Computed values

| compound | space group | system | method | remark | result | experimental value |
|---|---|---|---|---|---|---|
| HfSnO4 | Cmmm | at 5 GPa | PET-MAD-S 1.6+D3(BJ) (machine-learned potential) | - | lowest Γ-point phonon frequency excluding acoustic modes (imaginary reported as negative) 97.23 cm^-1; κ_l,avg (300 K) 33.49 W/(m K); κ_l,avg (300 K, no isotope scattering) 34.15 W/(m K) | - |
| Cu3AgCl4 | I-42m | biaxial ε_∥ = -1.6%, (001) plane | MACE-MPA-0+D3(BJ) (machine-learned potential) | - | lowest Γ-point phonon frequency excluding acoustic modes (imaginary reported as negative) 17.04 cm^-1 | - |
| InAl2Bi3 | Imm2 | - | PET-OMat-S (machine-learned potential) | metallic, and in good metals electrons carry most of the heat; the lattice part leaves out scattering by electrons, so may be too high | lowest Γ-point phonon frequency excluding acoustic modes (imaginary reported as negative) 32.35 cm^-1; κ_l,avg (300 K) 6.858 W/(m K); κ_l,avg (300 K, no isotope scattering) 6.861 W/(m K) | - |
| zinc monosulfide (ZnS) | R3m | - | DFT (r2SCAN) | - | lowest Γ-point phonon frequency excluding acoustic modes (imaginary reported as negative) 57.64 cm^-1; average high-frequency dielectric constant 5.407; long-wavelength index of refraction (isotropic average) 2.325; birefringence (n_e − n_o) 0.012 | ZnS (phase not stated): electronic permittivity 5.2, refractive index 2.35 (at 589 nm, 293 K); ZnS (wurtzite, P63mc): size of the birefringence 0.004 (single crystal, at 1400 nm) |
| La2SSe2 | Immm | - | DFT-PBEsol | - | lowest Γ-point phonon frequency excluding acoustic modes (imaginary reported as negative) 74.51 cm^-1; average high-frequency dielectric constant 6.387; long-wavelength index of refraction (isotropic average) 2.527 | - |
| Cu2In | Cmcm | +1% biaxial strain in the (001) plane | CHGNet 0.3.0 (machine-learned potential) | - | lowest Γ-point phonon frequency excluding acoustic modes (imaginary reported as negative) 36.71 cm^-1 | - |
| ReInAl2 | I4/mmm | - | DFT (r2SCAN) | - | lowest Γ-point phonon frequency excluding acoustic modes (imaginary reported as negative) 71.78 cm^-1 | - |
| Sc2GaZn | Fm-3m | - | PET-OMat-S (machine-learned potential) | - | lowest Γ-point phonon frequency excluding acoustic modes (imaginary reported as negative) 149.8 cm^-1 | - |
| ZrMn2O6 | P-31m | at 2.5 GPa | hybrid DFT (HSE06) | not the ground state | lowest Γ-point phonon frequency excluding acoustic modes (imaginary reported as negative) 205.2 cm^-1 | - |
| NbAg4 | I4/m | - | BEEF-vdW | - | lowest Γ-point phonon frequency excluding acoustic modes (imaginary reported as negative) 104.3 cm^-1 | - |
| Ba2AuCu | R3m | -2.4% axial strain in the [1-100] direction | PET-OMAD-S (machine-learned potential) | - | lowest Γ-point phonon frequency excluding acoustic modes (imaginary reported as negative) 47.21 cm^-1 | - |
| TaPt2 | Immm | - | HSEsol | - | lowest Γ-point phonon frequency excluding acoustic modes (imaginary reported as negative) 114.1 cm^-1 | - |
| Ca2AlF8 | C2/m | +1.5% shear strain between [100] and [010] | hybrid DFT (HSE06) | - | lowest Γ-point phonon frequency excluding acoustic modes (imaginary reported as negative) 91.90 cm^-1 | - |
| ordered Mg0.75Zn0.25O | P4/nmm | biaxial ε_∥ = -1.5%, (001) plane | DFT-PBEsol | - | lowest Γ-point phonon frequency excluding acoustic modes (imaginary reported as negative) 91.31 cm^-1; κ_l,avg (300 K) 20.61 W/(m K); lattice thermal conductivity κ_⊥ (normal to c) at room temperature 23.85 W/(m K); lattice thermal conductivity κ_L along c at room temperature 14.12 W/(m K); κ_l,avg (300 K, no isotope scattering) 21.57 W/(m K) | - |
| CaPdS2O | Cmcm | - | MACE-MPA-0 (machine-learned potential) | - | lowest Γ-point phonon frequency excluding acoustic modes (imaginary reported as negative) -80.25 cm^-1 | - |
| zinc silicon nitride (ZnSiN2) | R-3m | - | DFT-PBEsol | - | lowest Γ-point phonon frequency excluding acoustic modes (imaginary reported as negative) 94.47 cm^-1; average high-frequency dielectric constant 6.739; κ_l,avg (300 K) 12.55 W/(m K); lattice thermal conductivity κ_⊥ (normal to c) at room temperature 16.15 W/(m K); κ_l,avg (300 K, no isotope scattering) 12.82 W/(m K); long-wavelength index of refraction (isotropic average) 2.596 | ZnSiN2 (Pna21): refractive index 2.179 (film, at 676.4 nm, in the basal plane, TE min guided mode, assumed to be n_x) |
| ordered Cd0.6Zn0.4Se0.4Te0.6 | R3m | biaxial ε_∥ = +1.5%, (0001) plane | hybrid DFT (HSE06) | - | lowest Γ-point phonon frequency excluding acoustic modes (imaginary reported as negative) 25.37 cm^-1 | - |
| β-elemental tin | - | +1% strain along the [001] axis, no transverse cell relaxation | LDA+SOC | - | lowest Γ-point phonon frequency excluding acoustic modes (imaginary reported as negative) 46.76 cm^-1 | - |
| niobium(II) oxide (NbO) | Pm-3m | +0.5% axial strain in the [111] direction | hybrid DFT (HSE06) | - | lowest Γ-point phonon frequency excluding acoustic modes (imaginary reported as negative) 138.2 cm^-1 | - |
| In2BiSbS6 | Pmn2_1 | - | DFT (r2SCAN) | - | lowest Γ-point phonon frequency excluding acoustic modes (imaginary reported as negative) 22.91 cm^-1 | - |
| NaKHgTe | F-43m | - | DFT-PBEsol | - | lowest Γ-point phonon frequency excluding acoustic modes (imaginary reported as negative) 44.95 cm^-1; average high-frequency dielectric constant 8.345; long-wavelength index of refraction (isotropic average) 2.889; birefringence (n_e − n_o) 0.000 | - |
| BiTlSe3 | R3m | - | PET-OMAD-S+D3(BJ) (machine-learned potential) | - | lowest Γ-point phonon frequency excluding acoustic modes (imaginary reported as negative) 44.92 cm^-1 | - |
| GeSi8C | R3m | biaxial ε_∥ = +1.5%, (10-10) plane | PET-OMat-S (machine-learned potential) | - | lowest Γ-point phonon frequency excluding acoustic modes (imaginary reported as negative) 70.36 cm^-1 | - |
| ordered Ti1.5Hf0.5AlC | P3m1 | - | hybrid DFT (HSE06) | - | lowest Γ-point phonon frequency excluding acoustic modes (imaginary reported as negative) 83.61 cm^-1 | - |
| ordered Bi2S0.5Se1.5Te | R3m | - | r2SCAN+D3(BJ) | - | lowest Γ-point phonon frequency excluding acoustic modes (imaginary reported as negative) 15.97 cm^-1 | - |
| Fe3Al2Ge | P6_3/mmc | - | DFT-PBEsol | - | lowest Γ-point phonon frequency excluding acoustic modes (imaginary reported as negative) 113.6 cm^-1 | - |
| thallium aluminum molybdate (TlAlMo2O8) | P-3m1 | - | DFT (r2SCAN) | - | lowest Γ-point phonon frequency excluding acoustic modes (imaginary reported as negative) -27.85 cm^-1; average high-frequency dielectric constant 3.257; long-wavelength index of refraction (isotropic average) 1.805 | - |
| ZrWSe3Te | P3m1 | at 4 GPa | r2SCAN+rVV10 | - | lowest Γ-point phonon frequency excluding acoustic modes (imaginary reported as negative) 27.57 cm^-1 | - |
| MgRbCl3 | Pm-3m | - | DFT-PBEsol | - | lowest Γ-point phonon frequency excluding acoustic modes (imaginary reported as negative) 67.28 cm^-1 | - |
| HfTaTi2N4 | Cmmm | - | DFT-PBEsol | - | lowest Γ-point phonon frequency excluding acoustic modes (imaginary reported as negative) 104.9 cm^-1 | - |
| YNiHgGe2 | I-4m2 | biaxial ε_∥ = +0.75%, (001) plane | MACE-MPA-0 (machine-learned potential) | - | lowest Γ-point phonon frequency excluding acoustic modes (imaginary reported as negative) -46.95 cm^-1 | - |
| ZrSnS4 | I-4 | - | PET-OMat-S (machine-learned potential) | - | lowest Γ-point phonon frequency excluding acoustic modes (imaginary reported as negative) 61.68 cm^-1 | - |